Simulation summary

| Crystal | Space group | Theory | Remark | Result |
|---|---|---|---|---|
| B2 MgAg | Pm-3m | r²SCAN | - | unscreened plasma energy of the conduction electrons 8.62 eV; first (lowest) plasmon energy 8.05 eV; localized surface plasmon resonance quality factor −ε_1/ε_2 at 633 nm 0.47; absorptance averaged over the solar spectrum in the opaque limit 18 %; visible light transmission (VLT) through a 10 nm film 19 %; mean ε2 over 800–2500 nm (interband only, no Drude term) 10 |
| HfVSi | P4/nmm | r²SCAN | - | formation energy from the elements -0.79 eV/atom |
| orthorhombic Ba2Ge3 | Cmcm | r²SCAN | - | C_abs/V of a small sphere in water (400–700 nm) 14 μm²/μm³; C_abs/V of a small sphere in water (700–1350 nm) 10 μm²/μm³ |
| C4H12AgNS5 | Cc | r²SCAN and r²SCAN+rVV10 | signs depend on the cell's orientation | r33 -3.52 pm/V; r31 2.67 pm/V; r53 2.22 pm/V; r11 1.96 pm/V; r23 -1.20 pm/V; r21 0.69 pm/V |